Calculated properties

ZnCsSb (P-6m2) by HSE -> electron band mass 0.09 mₑ
TaSnS3 (Pnma) by r2SCAN+rVV10 -> tin electric field gradient (V_zz) -12.7 ×10²¹ V/m², η of the EFG at Sn 0.83, tantalum electric field gradient (V_zz) 11.6 ×10²¹ V/m², η of the EFG at Ta 0.97, modulus of the tantalum nuclear quadrupole coupling e²Qq/h 886 MHz, highest nuclear quadrupole resonance frequency of tantalum 171 MHz
MnCd2Cs3F9 (P-3m1) by r2SCAN+U -> E_hull 0.0 meV per atom, calculated density 5.43 g/cc
cerium diantimonide (Cmce), (111) face, terminated by Sb over Sb and Sb by r2SCAN+rVV10 -> surface energy γ 0.90 J m⁻²
Rh2PdMnS8 (P2/m) by r²SCAN -> net magnetization 0.19 T, electron spin polarisation at ε_F -8 %
RbSmS2 (R-3m) by r2SCAN+rVV10 -> average Bader volume per Rb atom 27.5 Å3, average Bader volume per Sm atom 18.0 Å3, average Bader volume per S atom 33.6 Å3
Sc6GeSe2S3 (C2/m), neutral Sc interstitial, 36-atom cell, from the pure elements by r2SCAN+SOC (remark: doubtful: it includes the strain energy of another functional's geometry) -> ΔE_f 4.64 eV
GaMoHf4 (P4/mcc), lattice fixed to that of Hf4FeGa by HSE -> density of states within about 0.4 eV of the Fermi energy 0.775 states/eV per atom
LaMgAg (P-6m2) by r²SCAN -> volume per atom 25.9 Å3/atom
BiAu3Ca (Cmcm) by r²SCAN -> average Bader volume per Ca atom 14.0 Å3, average Bader volume per Au atom 26.1 Å3, average Bader volume per Bi atom 24.7 Å3
La8In2Sn (Immm) by r²SCAN -> 5d-projected local density of states at the Fermi level per eV per lanthanum atom 1.00, 4f-projected local density of states at the Fermi level per eV per lanthanum atom 0.10, 5s-projected local density of states at the Fermi level per eV per indium atom 0.020, 5p-projected local density of states at the Fermi level per eV per indium atom 0.38, 5s-projected local density of states at the Fermi level per eV per tin atom 0.016, 5p-projected local density of states at the Fermi level per eV per tin atom 0.23
C11b Cr2Al (I4/mmm), +0.8% biaxial strain in the (110) plane by HSE -> density of states within about 0.2 eV of the Fermi energy 0.456 states/eV per atom, ⟨v_F⟩ 5.002 10⁵ m/s, strain energy 2.087 meV per atom, ⟨σ_∥⟩ (tension positive) 3.385 GPa